Simulation summary

crystal & space group & functional & result \\
\hline
Ba1 Pt5 & P6/mmm & r²SCAN & mean Bader atomic volume of barium 22.2 Å^3; mean Bader atomic volume of platinum 18.8 Å^3 \\
C20H39N5O7 & P1 & r2SCAN+rVV10 & mean Bader atomic volume of carbon 7.6 Å^3; mean Bader atomic volume of hydrogen 5.8 Å^3; mean Bader atomic volume of oxygen 17.8 Å^3; mean Bader atomic volume of nitrogen 10.5 Å^3 \\
C12H9Cl3N2Sn & P-1 & r2SCAN+rVV10 & mean Bader atomic volume of nitrogen 12.2 Å^3; mean Bader atomic volume of hydrogen 6.6 Å^3; mean Bader atomic volume of tin 15.3 Å^3; mean Bader atomic volume of carbon 10.8 Å^3; mean Bader atomic volume of chlorine 34.3 Å^3 \\
B2 Fe1 Mg2 Ni5 & P4/mbm & r²SCAN & mean Bader atomic volume of magnesium 5.1 Å^3; mean Bader atomic volume of iron 12.2 Å^3; mean Bader atomic volume of nickel 13.7 Å^3; mean Bader atomic volume of boron 8.6 Å^3 \\
As2 Ba2 Cd1 & Cmc21 & r2SCAN+rVV10 & mean Bader atomic volume of barium 29.4 Å^3; mean Bader atomic volume of cadmium 23.8 Å^3; mean Bader atomic volume of arsenic 39.3 Å^3 \\
Ba1 Pt2 Y1 & P4/mmm & r²SCAN & mean Bader atomic volume of barium 24.8 Å^3; mean Bader atomic volume of yttrium 14.3 Å^3; mean Bader atomic volume of platinum 29.2 Å^3 \\
ZnRe2O8·4H2O & P-1 & r2SCAN+rVV10 & mean Bader atomic volume of zinc 8.6 Å^3; mean Bader atomic volume of rhenium 11.2 Å^3; mean Bader atomic volume of oxygen 17.1 Å^3; mean Bader atomic volume of hydrogen 1.8 Å^3 \\
Co3 Pt12 Zn1 & P4/mmm & r²SCAN & mean Bader atomic volume of cobalt 9.7 Å^3; mean Bader atomic volume of platinum 16.2 Å^3; mean Bader atomic volume of zinc 9.7 Å^3 \\
Cu2 S2 Tl1 & I4/mmm & r²SCAN & mean Bader atomic volume of thallium 27.4 Å^3; mean Bader atomic volume of copper 11.8 Å^3; mean Bader atomic volume of sulfur 22.6 Å^3 \\
S8 Zr5 & C2/m & r²SCAN & mean Bader atomic volume of zirconium 13.1 Å^3; mean Bader atomic volume of sulfur 27.0 Å^3 \\
As2 Ba3 P4 Sr3 & P-62m & r2SCAN+rVV10 & mean Bader atomic volume of barium 29.8 Å^3; mean Bader atomic volume of strontium 21.0 Å^3; mean Bader atomic volume of arsenic 40.0 Å^3; mean Bader atomic volume of phosphorus 36.1 Å^3 \\
Al1 Au3 & C2/m & r²SCAN & mean Bader atomic volume of gold 20.4 Å^3; mean Bader atomic volume of aluminum 6.5 Å^3 \\
Al3 La12 Y1 & P4/mmm & r²SCAN & mean Bader atomic volume of lanthanum 31.2 Å^3; mean Bader atomic volume of yttrium 32.5 Å^3; mean Bader atomic volume of aluminum 36.7 Å^3 \\
La3Co2In3 & P-62m & r²SCAN & mean Bader atomic volume of lanthanum 23.9 Å^3; mean Bader atomic volume of cobalt 21.6 Å^3; mean Bader atomic volume of indium 30.5 Å^3 \\
poitevinite (CuSO4·H2O) & - & r2SCAN+U+rVV10 & mean Bader atomic volume of copper 9.3 Å^3; mean Bader atomic volume of hydrogen 1.5 Å^3; mean Bader atomic volume of sulfur 3.4 Å^3; mean Bader atomic volume of oxygen 14.0 Å^3 \\
Al5 Mg1 Rh6 & Immm & r²SCAN & mean Bader atomic volume of magnesium 4.7 Å^3; mean Bader atomic volume of rhodium 21.6 Å^3; mean Bader atomic volume of aluminum 5.2 Å^3 \\
Fe4 Ge4 Y3 & C2/m & r²SCAN & mean Bader atomic volume of yttrium 15.2 Å^3; mean Bader atomic volume of iron 14.8 Å^3; mean Bader atomic volume of germanium 22.6 Å^3 \\
B6 Ca1 Rh12 & R-3m & r²SCAN & mean Bader atomic volume of calcium 14.0 Å^3; mean Bader atomic volume of rhodium 14.9 Å^3; mean Bader atomic volume of boron 7.5 Å^3 \\
Br8 K3 Mg1 Tl3 & R-3m & r2SCAN+rVV10 & mean Bader atomic volume of potassium 21.8 Å^3; mean Bader atomic volume of thallium 33.2 Å^3; mean Bader atomic volume of magnesium 6.2 Å^3; mean Bader atomic volume of bromine 41.0 Å^3 \\
ordered NiSe0.75S0.25 & Pmn21 & r²SCAN & mean Bader atomic volume of nickel 12.2 Å^3; mean Bader atomic volume of selenium 21.4 Å^3; mean Bader atomic volume of sulfur 18.2 Å^3 \\
HgBi2 & C2/c & r2SCAN+rVV10 & mean Bader atomic volume of mercury 29.0 Å^3; mean Bader atomic volume of bismuth 32.3 Å^3 \\
S4 Si1 Sn2 & P21/m & r2SCAN+rVV10 & mean Bader atomic volume of tin 24.4 Å^3; mean Bader atomic volume of silicon 5.4 Å^3; mean Bader atomic volume of sulfur 28.6 Å^3 \\
Au(AsF6)F & P21/c & r2SCAN+rVV10 & mean Bader atomic volume of gold 18.8 Å^3; mean Bader atomic volume of arsenic 5.1 Å^3; mean Bader atomic volume of fluorine 13.8 Å^3 \\
KPuN2 & R-3m & r²SCAN & mean Bader atomic volume of potassium 19.4 Å^3; mean Bader atomic volume of plutonium 16.6 Å^3; mean Bader atomic volume of nitrogen 15.8 Å^3 \\